Simulation summary

ordered Sn0.125Ge0.25Si0.625 in Pmm2
functional: LDA
unit cell volume (8 atoms): 174.2 Å³

K2AsS3 in C2/m
functional: r2SCAN
unit cell volume (24 atoms): 740.9 Å³
volume per atom: 30.87 Å³

Zr2GaN in R-3m
functional: HSE06
unit cell volume (hexagonal axes): 191.5 Å³
number of atoms in the cell: 12
volume per atom: 15.96 Å³

Y3CrO6 in R-3
functional: r2SCAN
unit cell volume (hexagonal axes): 804.6 Å³
number of formula units Z: 6

Ba2Ca3As2O2 in I4/mmm
functional: PBEsol
unit cell volume (18 atoms): 432.8 Å³

2H-SnS2 in P-3m1
functional: LDA
unit cell volume: 65.13 Å³
number of atoms in the cell: 3

AgTaF6 in R-3
functional: r2SCAN
unit cell volume (hexagonal axes, 24 atoms): 388.6 Å³

Ir3GaC in Pm-3m
functional: BLYP
unit cell volume (Z = 1): 72.74 Å³

MgLa3N in Pm-3m
functional: r2SCAN
unit cell volume (Z = 1): 139.1 Å³

ZnSc2O in R-3m
functional: BEEF-vdW
unit cell volume (hexagonal axes, Z = 3): 188.3 Å³
volume per atom: 15.69 Å³

Mn4OsGe in Cmmm
functional: HSE06
remark: doubtful
unit cell volume: 190.0 Å³
number of atoms in the cell: 12

KAgGeS3 in P21
functional: PET-MAD-S 1.6 (machine-learned potential)
unit cell volume: 305.5 Å³
number of formula units Z: 2
volume per atom: 25.46 Å³